Crystal & Symmetry & Functional & Unit cell volume [Å³] & Number of formula units Z & Volume per atom [Å³] \\
\hline
CrY₂SbO₇ & #74 & r²SCAN & 528.4 & 4 & 12.01 \\